A defect pair of a H interstitial and N incorporated on the O sublattice in anatase (titanium dioxide) was studied in HSE06, where its metastable ε(+2/+1) − E$_{v}$ equals 2.52 eV, its metastable E$_{c}$ − ε(+2/+1) equals 1.13 eV, its metastable ε(+1/0) − E$_{v}$ equals 1.31 eV and its metastable E$_{c}$ − ε(+1/0) equals 2.33 eV.

A defect pair of Ti incorporated on the Hf sublattice and Al incorporated on the Hf sublattice in ferroelectric orthorhombic hafnium oxide was studied in HSE06, where its metastable ε(−4/−5) − E$_{v}$ equals 5.92 eV and its metastable E$_{c}$ − ε(−4/−5) equals 0.16 eV.

A defect pair of Y incorporated on the La sublattice and N incorporated on the O sublattice in hexagonal lanthanum oxide was studied in PBE0, where its metastable ε(+1/0) − E$_{v}$ equals 2.42 eV.

Sn on Si's site next to interstitial F in diamond cubic Si (Fd-3m) was studied in HSE06, where its metastable ε(+1/0) − E$_{v}$ equals 1.03 eV, its metastable E$_{c}$ − ε(+1/0) equals 0.11 eV, its metastable ε(0/−1) − E$_{v}$ equals 0.38 eV and its metastable E$_{c}$ − ε(0/−1) equals 0.76 eV.

Within r2SCAN, Sb on Ge's site next to a vacancy of O in rutile GeO2 (P42/mnm) is found to have a metastable ε(+3/+2) − E$_{v}$ of 0.26 eV and a metastable ε(+2/+1) − E$_{v}$ of 0.30 eV.

A defect pair of an O vacancy and Y incorporated on the Hf sublattice in HZO (Pc) (an ordered alloy) was studied in HSE06, where its metastable ε(−1/−2) − E$_{v}$ equals 5.37 eV, its metastable E$_{c}$ − ε(−1/−2) equals 0.21 eV, its metastable ε(−2/−3) − E$_{v}$ equals 5.22 eV and its metastable E$_{c}$ − ε(−2/−3) equals 0.37 eV.

An O vacancy in alpha-alumina (R$\bar{3}$c) was studied in HSE06, where its metastable ε(0/−1) − E$_{v}$ equals 7.91 eV, its metastable E$_{c}$ − ε(0/−1) equals 0.19 eV, its metastable ε(−1/−2) − E$_{v}$ equals 7.86 eV and its metastable E$_{c}$ − ε(−1/−2) equals 0.25 eV.

Within r2SCAN, Y on Ca's site next to interstitial H in CaF2 (Fm-3m) (remark: Y_Ca–H_i(+2) is lower with its parts further apart) is found to have a metastable ε(+2/+1) − E$_{v}$ of 4.43 eV.

Within HSE06, a defect pair of an In vacancy and N incorporated on the P sublattice in indium phosphide (remark: N_P–v_In(+3) can rearrange into a lower defect; the host may rearrange around N_P–v_In(+3); N_P–v_In can rearrange into a lower defect) is found to have a metastable ε(+3/+2) − E$_{v}$ of 0.59 eV and a metastable E$_{c}$ − ε(+3/+2) of 0.76 eV.

Within HSE06, a defect pair of a native N interstitial and P incorporated on the N sublattice in gallium nitride is found to have a metastable ε(+2/+1) − E$_{v}$ of 1.29 eV and a metastable E$_{c}$ − ε(+2/+1) of 1.91 eV.

Within r2SCAN, a defect pair of a H interstitial and an As vacancy in gallium arsenide (remark: v_As–H_i can rearrange into a lower defect) is found to have a metastable ε(+2/+1) − E$_{v}$ of 0.53 eV, a metastable ε(+1/0) − E$_{v}$ of 0.15 eV and a metastable ε(0/−1) − E$_{v}$ of 0.92 eV.

A defect pair of a native O interstitial and Ge incorporated on the Zr sublattice in monoclinic zirconia (P2$_{1}$/c) was studied in HSE06, where its metastable ε(−3/−4) − E$_{v}$ equals 3.55 eV and its metastable E$_{c}$ − ε(−3/−4) equals 1.66 eV.

Within r2SCAN, a defect pair of a H interstitial and a Mg vacancy in magnesium oxide is found to have a metastable ε(−2/−3) − E$_{v}$ of 5.29 eV.

Within PBE0, a defect pair of Si on the N site and C incorporated on the N sublattice in beta-silicon nitride (P6$_{3}$/m) (remark: the host may rearrange around C_N–Si_N(+4); C_N–Si_N(+4) may not be converged) is found to have a metastable ε(+4/+3) − E$_{v}$ of 0.46 eV.

A defect pair of P incorporated on the Si sublattice and P incorporated on the Si sublattice in hafnium silicate (I4$_{1}$/amd) was studied in r2SCAN, where its metastable ε(+2/+1) − E$_{v}$ equals 5.46 eV, its metastable ε(+1/0) − E$_{v}$ equals 3.74 eV, its metastable ε(0/−1) − E$_{v}$ equals 5.49 eV, its metastable ε(−1/−2) − E$_{v}$ equals 4.80 eV and its metastable ε(−2/−3) − E$_{v}$ equals 5.78 eV.

A defect pair of P incorporated on the Te sublattice and Na incorporated on the Cd sublattice in cadmium telluride was studied in HSE06 (remark: the host may rearrange around Na_Cd–P_Te(+2); a lower state of Na_Cd–P_Te(+1) may be missing), where its metastable ε(+2/+1) − E$_{v}$ equals 0.23 eV and its metastable E$_{c}$ − ε(+2/+1) equals 1.29 eV.